Calculated properties

- Co$_{3}$Mg$_{2}$O$_{5}$ (Imm2): MACE-MPA-0 (machine-learned potential) unit cell volume (Z = 2) 244.7 Å³, volume per atom 12.24 Å³
- AlInSe$_{3}$ (P6$_{1}$): r2SCAN+rVV10 unit cell volume (Z = 6) 795.6 Å³, volume per atom 26.52 Å³
- MgZnP (C2/m): mBEEF unit cell volume (12 atoms) 221.3 Å³
- BiSn$_{4}$In$_{3}$ (Pmn2$_{1}$): r2SCAN unit-cell volume (Z = 2) 457.6 Å³
- Ag$_{3}$Ni$_{2}$ (I4/mmm): r2SCAN unit cell volume 145.6 Å³, number of formula units Z 2
- NbBiCa$_{2}$O$_{6}$ (C2/m): PBEsol volume of the conventional unit cell 275.4 Å³, number of formula units Z 2
- SnGa$_{4}$Sb$_{2}$Se (I$\bar{4}$): r2SCAN unit-cell volume 447.2 Å³, number of atoms in the cell 16, volume per atom 27.95 Å³
- Fe11Co5 (P4/mmm): r2SCAN volume of the unit cell (Z = 1) 183.0 Å³
- BiCl12Cs4Nb (#166): PBE+D3(BJ) volume of the unit cell (hexagonal axes) 1757 Å³, number of atoms in the cell 54
- W$_{2}$TbNaO$_{8}$ (P2): r2SCAN volume of the conventional unit cell 150.1 Å³, number of atoms in the cell 12
- GaScZnO$_{4}$ (P4$_{1}$22): r2SCAN+rVV10 unit cell volume (Z = 4) 307.7 Å³, volume per atom 10.99 Å³
- SiO$_{2}$ (Pbca): rigid-ion Morse (force field) volume of the conventional unit cell 205.8 Å³, number of formula units Z 8
- Ni$_{2}$CeSi$_{2}$ (I4/mmm): PET-OMat-S (machine-learned potential) unit cell volume 154.7 Å³, number of atoms in the cell 10
- Sn2Ge5Si (P3m1): LDA unit-cell volume (8 atoms) 193.7 Å³
- Fr5Br2I3 (C2/m): r2SCAN+D3(BJ)-ATM cell volume 1135 Å³, number of formula units Z 2
- CuLiHBr (R3m): PET-MAD-S 1.6 (machine-learned potential) unit cell volume (hexagonal axes) 199.9 Å³, number of atoms in the cell 12
- CdSbP (I212121): LDA unit cell volume (12 atoms) 294.1 Å³
- PtRhMnMg (F$\bar{4}$3m): MACE-MPA-0 (machine-learned potential) cell volume V 237.7 Å³, number of formula units Z 4
- AlCoIrTi (F$\bar{4}$3m): LDA unit cell volume 205.5 Å³, number of atoms in the cell 16, volume per atom 12.84 Å³
- TiNb$_{2}$Ta$_{2}$N$_{5}$ (P$\bar{6}$m2): r2SCAN cell volume V (Z = 1) 106.4 Å³
- YAlO3 (Imma): r2SCAN+D3(BJ)-ATM volume of the conventional unit cell (20 atoms) 201.0 Å³, volume per atom 10.05 Å³
- HgMgSe$_{2}$ (I$\bar{4}$2d): r2SCAN unit cell volume 445.1 Å³, number of formula units Z 4
- Cd$_{3}$BeS$_{4}$ (I$\bar{4}$2m): vdW-DF3-opt1 cell volume 348.4 Å³, number of formula units Z 2
- ordered Si$_{0.5}$Ge$_{0.5}$O$_{2}$ (P1): rigid-ion Morse (force field) (remark: doubtful) unit cell volume 241.4 Å³, number of atoms in the cell 18
- Ta$_{2}$AgKN$_{4}$ (P$\bar{3}$m1): HSE06 volume of the conventional unit cell (8 atoms) 108.3 Å³
- ordered SnSe$_{0.5}$S$_{0.5}$ (R3m): r2SCAN+rVV10 cell volume V (hexagonal axes, 12 atoms) 310.3 Å³, volume per atom 25.86 Å³
- Pt$_{2}$TaAl (Pmm2): r2SCAN-L unit-cell volume (Z = 1) 63.33 Å³, volume per atom 15.83 Å³
- Ga$_{2}$Te$_{5}$ (I4/m): r2SCAN cell volume 458.4 Å³, number of atoms in the cell 14, volume per atom 32.74 Å³
- Ni$_{3}$Co (R$\bar{3}$m): HSE06 (remark: doubtful: the cells may be in different spin or electronic states, so their differences needn't come from the stated change) unit-cell volume (hexagonal axes) 134.3 Å³, number of formula units Z 3
- V$_{2}$CSi (R$\bar{3}$m): PBEsol cell volume V (hexagonal axes) 134.8 Å³, number of formula units Z 3
- Ga$_{2}$InN$_{3}$ (Cmc2$_{1}$): HSEsol unit cell volume 295.2 Å³, number of formula units Z 4
- Ti5Co6Ni (Immm): EAM (force field) (remark: doubtful: it relaxed to a cell whose proportions differ from the given one's by over 8%) volume of the unit cell (Z = 2) 328.0 Å³